First-principles data

We ran DFT (PBEsol) on InFe7N2 [Fm-3m] and found that its volume of the conventional unit cell is 425.5 Å³ and its number of formula units Z is 4.
We ran PET-OMat-S+D3(BJ) (machine-learned potential) on BiBr3 [C2/m] and found that its volume of the conventional unit cell is 566.4 Å³, its number of atoms in the cell is 16 and its volume per atom is 35.40 Å³.
We ran SCAN on Li4TeSeO8 [P2221] and found that its volume of the conventional unit cell (Z = 2) is 285.8 Å³.
When FeGeAs2 [I-42d] is calculated with r2SCAN meta-GGA, the volume of the conventional unit cell (Z = 4) is 354.6 Å³.
When TaIn2KSe4 [I-42m] is calculated with r2SCAN meta-GGA, the volume of the conventional unit cell is 497.3 Å³ and the number of formula units Z is 2.
We ran r2SCAN meta-GGA on CoHo3O6 [Cmc2_1] and found that its volume of the conventional unit cell is 519.2 Å³ and its number of formula units Z is 4.
We ran DFT (PBEsol) on Mo2AsN [P-6m2] and found that its volume of the conventional unit cell (Z = 1) is 50.44 Å³.
We ran r2SCAN+rVV10 on Cu5ThSb3 [P2_1/m] and found that its volume of the conventional unit cell (Z = 2) is 350.3 Å³.
We ran r2SCAN meta-GGA on V2Pd3Se8 [Pbam] and found that its volume of the conventional unit cell (Z = 2) is 572.5 Å³.
We ran r2SCAN+U on Mo8TiSc7Ba16O48 [Fmm2] and found that its volume of the conventional unit cell is 4390 Å³ and its number of formula units Z is 4.
We ran DFT (PBE) on La3Ca6C [R-3m] and found that its volume of the conventional unit cell (hexagonal axes) is 1109 Å³ and its number of formula units Z is 3.
We ran PET-MAD-S 1.6 (machine-learned potential) on Be4CdS4Se [R3m] and found that its volume of the conventional unit cell (hexagonal axes, Z = 3) is 502.7 Å³.
We ran r2SCAN meta-GGA on Mn16GaGe [C2/m] and found that its volume of the conventional unit cell (Z = 2) is 390.5 Å³.
When CrSiO4 [I4_1md] is calculated with r2SCAN+U, the volume of the conventional unit cell is 206.4 Å³, the number of atoms in the cell is 24 and the volume per atom is 8.600 Å³.
We ran DFT (PBEsol) on SnCuAuAg [P3m1] and found that its volume of the conventional unit cell is 76.66 Å³, its number of atoms in the cell is 4 and its volume per atom is 19.17 Å³.
When W3V2Ta2 [R-3m] is calculated with SevenNet-0 (machine-learned potential), the volume of the conventional unit cell (hexagonal axes, Z = 3) is 335.8 Å³.